At the DFT-PBEsol level, tetragonal Au1 In1 Sb2 (space group No. 115) shows a conventional cell volume of 249.2 Å³ and a number of formula units Z of 2.
According to DFT (r2SCAN), tetragonal Bi1 Er2 S2 (space group No. 139) (remark: doubtful) has a unit cell volume of 275.4 Å³ and a number of formula units Z of 2.
At the DFT (r2SCAN) level, rhombohedral Lu1 O6 Pd1 Y1 Zn1 (space group No. 146) shows a cell volume V (hexagonal axes, 30 atoms) of 349.2 Å³.
According to MACE-MPA-0 (machine-learned potential), tetragonal In1 Mn1 N1 Ni2 (space group No. 123) has a cell volume (Z = 1) of 61.07 Å³ and a volume per atom of 12.21 Å³.